Computed values

| Crystal | Symmetry | Case | Functional | Remark | E$_{f}$ [eV] |
|---|---|---|---|---|---|
| Al$_{2}$As$_{7}$GaIn$_{4}$ | R3m, rhombohedral | neutral Al on the In site (site 4 of 4), 42-atom cell, from the pure elements | r2SCAN+D4 | - | -0.58 |
| CNSi$_{2}$Ti$_{4}$ | P-3m1, trigonal | neutral Ti vacancy (next to 3 N), 32-atom cell, from the pure elements | r2SCAN+D3(BJ) | doubtful | 3.44 |